Simulation summary

At the PBEsol level, Ge4 Se3 Te1 (R3m) (remark: doubtful: differences from other cells or methods may come from unequal k-meshes, smearings or other settings) shows a mean linear thermal expansion coefficient at 300 K of 13.79 10⁻⁶/K and a mean Grüneisen parameter at 300 K of 1.026.